Reported measurements

composition, source, Sommerfeld coefficient [mJ/(mol K²)]
"Mg(B0.9C0.1)2 (polycrystal, nominal composition)", experimental, 1.26
Nb0.203Mo0.282Ru0.336Rh0.076Pd0.103 (hcp), experimental, 2.68
"Mg (low-temperature linear term, rough value)", experimental, 1.34
Ni21Zr8 (Ni21Zr8 type), experimental, 72
Re, experimental, 2.45
"PrOs4As12 (Im-3, filled skutterudite, approximate, heavy fermion)", experimental, 1003
"UBe13 (approximate, heavy-fermion superconductor)", experimental, 1000
Sc, experimental, 10.9
LaP, experimental, 0.8
"Cd (P63/mmc, hcp)", experimental, 0.7
"UCoAl (P-62m, ZrNiAl type, low-temperature C/T, lowest T or extrapolated to 0 K)", experimental, 68.1
"CeB6 (heavy-fermion value below 0.5 K, unchanged between zero field and 36 kOe)", experimental, 300.3
Zr (normal state), experimental, 2.9
K, experimental, 2.06
Ti2GeC (MAX phase), experimental, 4.8
V, experimental, 8.87